Computed values

We ran r²SCAN on a neutral vacancy on the Pt sublattice in CoPt$_2$S$_4$ (space group Imma) (site 4e at 0 0.25 0.63, Pt-rich) and found that its formation energy without structural relaxation is 0.67 eV and its ΔM$_{net}$ is 0.0 Bohr magnetons. When Rb$_3$Sc$_3$TiSe$_8$ (space group R$\bar{3}$m) is calculated with r2SCAN+rVV10, the formation energy per atom is -1.7 eV atom⁻¹. When AgAl(CO3)(OH)2 (space group Imma) is calculated with r2SCAN+rVV10, the B$_0$ is 74 GPa. When zinc-blende CdSe (space group F-43m) is calculated with PBEsol, the B$_0$ is 52 GPa. Experiment gives CdSe (P63mc) a bulk modulus of 55 GPa. We ran r2SCAN+rVV10 on C8H12O2 (space group P-1) and found that its electron band mass is 7.20 mₑ. When Zr$_2$Cu$_5$Zn$_5$ (space group Pmmm) is calculated with r²SCAN, the unscreened free-carrier plasma energy ħω_p is 4.27 eV, the minimum principal-axis bare plasma energy ħω_p,min is 3.63 eV, the lowest volume plasmon energy E$_p$ is 13.63 eV, the plasmonic quality factor −ε$_1$/ε$_2$ at 633 nm is 0.60, the solar absorptance of an opaque sample is 38 % and the visible light transmission (VLT) through a 10 nm film is 34 %. When Pd$_{12}$Sn$_3$Te (space group P4/mmm) is calculated with r²SCAN, the V$_{zz}$(Te) is 14.1 ×10²¹ V/m² and the Te-site field-gradient asymmetry parameter is 0.00. When VB2 (space group P63/mmc) is calculated with r²SCAN, the ρ is 4.851 g/cc, the average nearest-neighbor distance is 1.871 Å, the cell parameter a is 2.933 Å, the unit-cell parameter c is 13.34 Å and the mean bond length between the V site and its 10 nearest neighbours is 2.257 Å. Experiment gives VB2 (AlB2 type, P6/mmm) a density of 5.1 g/cm³ (X-ray density). We ran r²SCAN on Rb2KTl3F6 (space group C2/m) and found that its Rb 4p orbital occupancy per atom is 5.9, its centroid of the occupied Rb 4p PDOS (E$_{VBM}$ = 0) is -8.67 eV, its K 3p orbital occupancy per atom is 6.0, its centroid of the occupied K 3p PDOS (E$_{VBM}$ = 0) is -11.21 eV, its Tl 6s orbital occupancy per atom is 1.8 and its centroid of the occupied Tl 6s PDOS (E$_{VBM}$ = 0) is -2.55 eV. When KTl$_3$U$_2$Te$_6$ (space group C2/m) is calculated with r2SCAN+rVV10, the distance to the convex hull is 39 meV/atom, the cohesive energy (E$_{coh}$) is 3.71 eV atom⁻¹ and the ρ is 7.22 g/cc. When amorphous As20Te53S27 is calculated with r2SCAN+rVV10 (remark: a learned potential made the glass; this method failed its lab check; its conductivities tend to be low), the k$_{AF}$ (T = 600 K) is 0.140 W/m-K. We ran r2SCAN with HSE06 band edges on an Al substitutional on Ti in ordered Hf$_{0.5}$Ti$_{0.5}$O$_2$ (space group P$\bar{1}$) (remark: further charges may be stable) and found that its emission FWHM at 300 K for electron capture in charge state 0 is 0.66 eV. When La$_3$RuPd (space group P$\bar{1}$) is calculated with r²SCAN, the La 5d orbital occupancy per atom is 2.1, the mean energy of the filled lanthanum 5d states measured from the Fermi level is -1.80 eV, the La 4f orbital occupancy per atom is 0.2, the mean energy of the filled lanthanum 4f states measured from the Fermi level is -1.85 eV, the Ru 4d orbital occupancy per atom is 7.3 and the mean energy of the filled ruthenium 4d states measured from the Fermi level is -2.21 eV. We ran r²SCAN on BaSr3O3 (space group R3m) and found that its B$_0$ is 41 GPa. We ran PBEsol on TiV$_4$ (space group Fmmm) and found that its electronic density of states near the Fermi level (within about 0.2 eV) is 1.727 states/eV per atom. We ran r²SCAN on V$_2$CoSi (space group Ama2) and found that its formation energy per atom is -0.4 eV atom⁻¹.